Calculated properties

DFT-r2SCAN predicts that monoclinic BaBiF7 [P21/c, No. 14] has an avg. Bader charge (Ba) of 1.78 e, an avg. Bader charge (Bi) of 3.01 e and an avg. Bader charge (F) of -0.68 e.

r²SCAN+rVV10 predicts that rhombohedral Ag2PbCdCl6 [R-3, No. 148] has an energy spacing of the two uppermost valence bands of 0.00 eV.

DFT-r2SCAN predicts that monoclinic Ba2LaZrO6 [C2/m, No. 12] has a d(log moment)/d(log volume) of 0.48 and a bulk modulus of 103 GPa.

r²SCAN shifted to the HSE06 gap predicts that rhombohedral aluminum trihydride [R-3c, No. 167] has an ordinary refractive index at 589 nm of 2.02 and a refractive index for 589 nm light polarised parallel to the c-axis of 2.05.

r²SCAN+U predicts that monoclinic HfMoO4 [C2/m, No. 12] has a second-order elastic constant C46 of 10.3 GPa.

SevenNet-0 (machine-learned potential) predicts that pyrite-type PtSb2 [Pa-3] (-2.25% biaxial strain in the (001) plane, other dimensions held) has a min. optical phonon freq. at Γ (imag. as negative) of 40.24 cm^-1.

DFT-r2SCAN gives orthorhombic La4AlSi3 [Pmm2, No. 25] a number of 3p electrons per silicon atom in filled states of 2.9 and a centre of gravity of the occupied Si 3p states with respect to the Fermi energy of -2.48 eV.

r²SCAN+SOC gives a Hf-on-Ti substitution in orthorhombic TiRuSi [Pnma, No. 62] (1 in 8) a substitution energy E_sub of -0.20 eV.

DFT-r2SCAN predicts that monoclinic MgAu2Sn [Pm, No. 6] has an average volume of magnesium atoms by Bader partitioning of 6.5 Å³, an average volume of gold atoms by Bader partitioning of 27.0 Å³ and an average volume of tin atoms by Bader partitioning of 20.2 Å³.

DFT-HSE06 gives AgSeF6 [Fm-3m] (on the lattice of AgTeF6) (remark: without LO-TO splitting) a highest phonon wavenumber at q = 0 (without LO–TO splitting) of 513 cm^-1.

r²SCAN + SOC gives electrons in NaLi5Sn4 [R3m] (remark: The undoped crystal's own electrons and holes change the coefficient by 10 μV/K or more up to 10²¹ per cm³ at 300 K, up to 10²¹ at 600 K and up to 10²¹ at 900 K, and the second set's often at heavier doping and lower temperature too. Those values hang on the overlap, and on giving electrons and holes the same relaxation time. r2SCAN can close a real gap. HSE06 gives these bands no gap) a 900 K Seebeck coefficient when doped to 1e+18 carriers per cubic centimeter of -25 μV/K, a 900 K Seebeck coefficient when doped to 1e+19 carriers per cubic centimeter of -25 μV/K, a 900 K Seebeck coefficient when doped to 1e+20 carriers per cubic centimeter of -25 μV/K and a 900 K Seebeck coefficient when doped to 1e+21 carriers per cubic centimeter of -25 μV/K.

r²SCAN shifted to the HSE06 gap predicts that monoclinic Li2CeHgSe4 [P2/m, No. 10] has a theoretical excess of the optical onset over the energy gap of 0.14 eV, a threshold energy for direct absorption of 10 per micrometer of 1.44 eV, a 589 nm absorption coefficient due to k-conserving transitions of 10 per μm and a η_max of an ideal 0.5 μm thick solar cell (direct transitions only) of 27.0 %.

r²SCAN+rVV10 predicts that MgGeAs2 (101) grown on AgAlSe2 (101), fit 3 (remark: this method missed its lab check) has a valence band discontinuity ΔE_v (positive if higher in MgGeAs2) of 0.34 eV and a conduction band discontinuity ΔE_c (positive if higher in MgGeAs2) of -0.22 eV.

DFT-r2SCAN gives cubic Nb6NiGa [Pm-3, No. 200] (remark: metallic, and in good metals electrons carry most of the heat) a B/G of 2.27, a longitudinal acoustic velocity of 5.82 km/s, a v_t of 3.06 km/s, a mean acoustic wave velocity of 3.42 km/s, a θ_Debye of 398 K and a minimum lattice thermal conductivity κ_min of 1.0 W/mK.

DFT-PBEsol gives rhombohedral CdSn4S5 [R-3m, No. 166] (remark: doubtful: differences from other cells or methods may come from unequal k-meshes, smearings or other settings) a min. optical phonon freq. at Γ (imag. as negative) of 42.46 cm^-1.

r²SCAN+U predicts that rhombohedral Li3CoGa3O8 [R-3m, No. 166] has a conduction-band effective mass of 17.00 m_0.

DFT (LDA) gives HfZrB4 [P6/mmm] (-2% biaxial strain in the (10-10) plane) a theoretical band gap of 0.00 eV.

rVV10 gives a two-dimensional (2D) nanosheet of monoclinic SnGeS3 [P21/c, No. 14] (1 layer) a cleavage energy of 0.42 J m⁻².

SOGGA11-X predicts that monoclinic silver tetrachloroaurate [C2/c, No. 15] has a theoretical smallest direct gap of 3.794 eV.

DFT-r2SCAN predicts that SrS2O7 [P-1] has an avg. Bader charge (Sr) of 1.76 e, an avg. Bader charge (S) of 4.02 e and an avg. Bader charge (O) of -1.40 e.

DFT-HSE06 predicts that monoclinic C18H17NO4 [P21, No. 4] has a theoretical lowest direct bandgap of 3.41 eV and a theoretical band gap with SOC of 3.24 eV.

DFT-r2SCAN predicts that orthorhombic Sr3Pt4As4 [Pmmm, No. 47] has a rigidity modulus of 35.2 GPa, an elastic modulus of 93.3 GPa, a Poisson ratio (ν) of 0.33, a density of 9.38 g/cm3, a bulk modulus of 85.2 GPa and a universal elastic anisotropy index of 1.1.

DFT-r2SCAN gives orthorhombic Y2Al2Sn [Cmmm, No. 65] an Y 4d PDOS at E_F (states/eV/Y atom) of 0.39, an Al 3p PDOS at E_F (states/eV/Al atom) of 0.18, a Sn 5s PDOS at E_F (states/eV/Sn atom) of 0.13 and a Sn 5p PDOS at E_F (states/eV/Sn atom) of 0.21.

r²SCAN+rVV10 predicts that ScPu2Br6 [C2/m] has an avg. Bader charge (Sc) of 1.68 e, an avg. Bader charge (Pu) of 1.31 e and an avg. Bader charge (Br) of -0.72 e.